Computed values

Al3 Cu1 (I4/mmm, no. 139); DFT (PBE); volume of the unit cell (Z = 2): 121.8 Å³
Ge1 Mg7 O12 Zn4 (P3m1, no. 156); r²SCANh; volume of the unit cell: 233.5 Å³; number of atoms in the cell: 24
As1 Bi1 F10 (P4/m, no. 83); PBE+D3(BJ); volume of the unit cell (Z = 1): 180.0 Å³; volume per atom: 15.00 Å³
F18 Ge1 Li6 Mn2 (P321, no. 150); PBE+U; volume of the unit cell (Z = 1): 295.4 Å³
Mg3 Se5 Te1 Zn3 (P3m1, no. 156); DFT (r2SCAN); volume of the unit cell (Z = 1): 306.0 Å³; volume per atom: 25.50 Å³
SnSe2 (R-3m); DFT (LDA); volume of the unit cell (hexagonal axes): 223.2 Å³; number of atoms in the cell: 9
Ag2 Al8 Ni3 Rh3 (P4/mmm, no. 123); PET-OMat-S (machine-learned potential); volume of the unit cell (16 atoms): 219.4 Å³
CaAuP (P63/mmc); hybrid DFT (HSE06); volume of the unit cell (Z = 2): 125.2 Å³
Au1 Ti3 (P4/mmm, no. 123); DFT (PBEsol); volume of the unit cell (Z = 1): 66.14 Å³
Ga1 Ge1 Sb1 Te4 (I4̄, no. 82); r²SCAN+rVV10; volume of the unit cell: 441.3 Å³; number of formula units Z: 2
Co3 Mn4 O8 (C2/m, no. 12); PBE+U; volume of the unit cell: 329.7 Å³; number of formula units Z: 2
Cd1 Hg1 Se2 (R3m, no. 160); MACE-MPA-0 (machine-learned potential); volume of the unit cell (hexagonal axes): 737.6 Å³; number of formula units Z: 6
stannite Cu₂ZnGeSe₄; SevenNet-l3i5 (machine-learned potential); volume of the unit cell (Z = 2): 360.5 Å³
ReSi2 (I4/mmm); DFT (PBEsol); volume of the unit cell: 78.12 Å³; number of formula units Z: 2; volume per atom: 13.02 Å³
Co6 Ta1 Ti1 (P4/mmm, no. 123); DFT (PBEsol); volume of the unit cell (8 atoms): 89.90 Å³
Cu1 Ge2 Pt3 Sc3 (P6̄2m, no. 189); PET-MAD-S 1.6 (machine-learned potential); volume of the unit cell (Z = 1): 150.1 Å³